Calculated properties

Crystal & Space group & System & Functional & Median free path of the heat carriers [nm] & Median group velocity of heat-carrying phonons [km/s] & Median lifetime of the phonons responsible for heat conduction [ps] \\
\hline
SrCa3O4 & Pm-3m & at 300 K & DFT (r2SCAN) & 72 & 4.0 & 13 \\
ThB₄O₈ & C2/c & T = 600 K & DFT (r2SCAN) & 10 & 3.0 & 4.9 \\
hexagonal Sb₂Te & - & T = 600 K & r2SCAN+rVV10 & 5.3 & 1.3 & 4.1 \\
AlMg₂AgSe₄ & I4̄2m & T = 300 K & r2SCAN+rVV10 & 63 & 1.9 & 32 \\
Al₂Mg₃Se₆ & R3 & T = 300 K & r2SCAN+rVV10 & 74 & 2.0 & 35 \\
Au₂BaSiS₄ & I222 & T = 600 K & r2SCAN+rVV10 & 6.1 & 1.3 & 5.3 \\
Rh₂CaB₂ & Fddd & T = 600 K & DFT (r2SCAN) & 21 & 3.0 & 7.3 \\
InGaSeS & P-3m1 & at 600 K & r2SCAN+rVV10 & 35 & 1.9 & 16 \\
Li5AlO4 & Pmmn & at 600 K & DFT (r2SCAN) & 9.2 & 4.6 & 1.8 \\
In₂Zn₅S₈ & I4̄m2 & T = 600 K & DFT (r2SCAN) & 75 & 2.4 & 26 \\
rhodonite (MnSiO3) & P-1 & at 300 K & r2SCAN+U & 16 & 2.8 & 4.3 \\
Sc₂Zn₂O₅ & R3m & T = 300 K & DFT (r2SCAN) & 32 & 3.2 & 11 \\
UFeBa₃S₆ & R3̄c & T = 300 K & r2SCAN+rVV10 & 33 & 2.3 & 14 \\
MoGaF₆ & R3̄ & T = 600 K & r2SCAN+U & 14 & 3.5 & 3.9 \\
BeZnS₂ & Pna2₁ & T = 600 K & DFT (r2SCAN) & 110 & 3.4 & 29 \\
BaMnSi2S6 & C2/c & at 600 K & DFT (r2SCAN) & 6.4 & 2.3 & 3.2 \\
AgYCaTe₃ & Pnma & T = 300 K & r2SCAN+rVV10 & 41 & 1.7 & 21 \\
olivine-type Ca₂SiSe₄ & - & T = 600 K & r2SCAN+rVV10 & 14 & 1.8 & 7.9 \\
PaAcS₄ & P4/mmm & T = 600 K & r2SCAN+rVV10 & 12 & 2.6 & 5.3 \\
LiCoPO4 & C2/c & at 300 K & r2SCAN+U & 25 & 3.7 & 6.0 \\
NiAs2O4 & P42/mbc & at 300 K & r2SCAN+U & 54 & 2.7 & 19 \\
Ti₄CaO₉ & P4/n & T = 600 K & DFT (r2SCAN) & 8.4 & 2.8 & 2.7 \\
MoO2 & R3m & at 600 K & r2SCAN+U+rVV10 & 53 & 4.9 & 8.9 \\
2H-silver cobaltite & - & T = 300 K & r2SCAN+U & 100 & 4.6 & 19 \\
copper(I) chromite & R3̄m & T = 300 K & r2SCAN+U & 130 & 3.9 & 26 \\
kappa-gallia & - & T = 300 K & DFT (r2SCAN) & 26 & 3.2 & 7.0 \\
KBS₂O₈ & P4/ncc & T = 300 K & DFT (r2SCAN) & 8.7 & 2.7 & 3.2 \\
Sn₂InBi₃Se₈ & C2/m & T = 300 K & r2SCAN+rVV10 & 18 & 1.4 & 11 \\
SiSe₂O₆ & P2₁/c & T = 300 K & DFT (r2SCAN) & 64 & 3.1 & 18 \\
ZrLaSbO₆ & P312 & T = 300 K & DFT (r2SCAN) & 21 & 2.6 & 8.1 \\
clinopyroxene calcium magnesium disilicate & - & T = 300 K & DFT (r2SCAN) & 22 & 4.1 & 5.1 \\
tetragonal niobyl phosphate & - & T = 600 K & DFT (r2SCAN) & 8.4 & 3.5 & 2.6 \\